Compound & Space group & Theory & Remark & Result \\
\hline
rhombohedral F$_{6}$RbTc & R-3m, rhombohedral & r2SCAN & - & volume of the conventional unit cell (hexagonal axes) 392.6 Å³; number of atoms in the cell 24; volume per atom 16.36 Å³ \\
triclinic Cd$_{5}$F$_{5}$H$_{6}$O$_{7}$Tl & P1, triclinic & r2SCAN+rVV10 & - & unit cell volume 270.5 Å³; number of atoms in the cell 24; volume per atom 11.27 Å³ \\
phase II cesium nitrate & - & r2SCANh & - & cell volume V (45 atoms) 787.0 Å³ \\
trigonal AgBr$_{6}$HgPa & P-31c, trigonal & r2SCAN+rVV10 & - & volume of the conventional unit cell (Z = 2) 697.3 Å³; volume per atom 38.74 Å³ \\
tetragonal As$_{8}$BIn$_{7}$S$_{32}$ & P-4, tetragonal & r2SCAN+rVV10 & - & unit-cell volume (48 atoms) 1187 Å³ \\
trigonal AuCuNi$_{2}$Sn$_{4}$ & P-3m1, trigonal & PBEsol & - & unit cell volume (Z = 1) 146.5 Å³ \\
tetragonal F$_{6}$InNaRb$_{2}$ & I4/m, tetragonal & BLYP+D3(BJ) & doubtful & conventional cell volume (20 atoms) 336.1 Å³; volume per atom 16.80 Å³ \\
tetragonal As$_{3}$Be$_{4}$Na & P4/mmm, tetragonal & PBE & - & unit cell volume 132.0 Å³; number of atoms in the cell 8 \\
monoclinic PdSc$_{5}$ & C2/m, monoclinic & r2SCAN & - & unit-cell volume (12 atoms) 269.8 Å³; volume per atom 22.48 Å³ \\
trigonal In$_{7}$Mg$_{2}$ & P-31m, trigonal & r2SCAN & - & conventional cell volume 223.7 Å³; number of atoms in the cell 9; volume per atom 24.85 Å³ \\
trigonal GeSSe & P3m1, trigonal & r2SCAN+D3(BJ) & - & cell volume (3 atoms) 63.63 Å³ \\
tetragonal Cu$_{4}$P & I4/m, tetragonal & SOGGA & - & cell volume 114.1 Å³; number of atoms in the cell 10; volume per atom 11.41 Å³ \\
monoclinic Ca$_{4}$SSe$_{5}$Sn$_{2}$ & C2, monoclinic & PBEsol & - & unit-cell volume (24 atoms) 610.6 Å³ \\
tetragonal Bi$_{2}$ILaO$_{4}$ & P4/mmm, tetragonal & r2SCAN+rVV10 & - & volume of the conventional unit cell (Z = 1) 154.2 Å³ \\
Ni & Im-3m & RPBE & - & volume of the conventional unit cell (2 atoms) 22.56 Å³; volume per atom 11.28 Å³ \\
monoclinic AlGa$_{3}$Sc$_{2}$Si$_{4}$Ta$_{2}$ & C2, monoclinic & PET-OMAD-S (machine-learned potential) & - & unit cell volume (24 atoms) 382.2 Å³; volume per atom 15.93 Å³ \\
trigonal GaInP$_{2}$ & P3m1, trigonal & GFN1-xTB (tight binding) & - & unit-cell volume 96.45 Å³; number of formula units Z 1 \\
Ru3Pt & Pm-3m & PET-OMAD-S (machine-learned potential) & - & cell volume V (Z = 1) 54.82 Å³ \\
tetragonal NbRu$_{4}$Ti$_{2}$W & P4/mmm, tetragonal & optPBE-vdW & - & conventional cell volume (8 atoms) 121.6 Å³ \\
NiAg & Pmma & EAM (force field) & - & unit cell volume 58.18 Å³; number of atoms in the cell 4 \\
Ba5Ga2Sn & I4/mcm & r2SCAN & - & volume of the unit cell (Z = 4) 1324 Å³ \\
tetragonal B$_{2}$FeRe$_{2}$ & P4/mbm, tetragonal & PBEsol & - & unit cell volume 98.17 Å³; number of formula units Z 2 \\
rhombohedral Al$_{2}$Br$_{6}$Ra & R3, rhombohedral & r2SCAN+D3(BJ)-ATM+SOC & - & unit-cell volume (hexagonal axes, Z = 3) 1005 Å³ \\
tetragonal AuI$_{3}$K & I4/mmm, tetragonal & r2SCAN+rVV10 & - & unit cell volume 785.4 Å³; number of formula units Z 4 \\